* orthorhombic ZnHgSeTe (space group #25): PBEsol+D3(BJ)+U volume of the conventional unit cell 107.4 Å³, number of atoms in the cell 4, volume per atom 26.85 Å³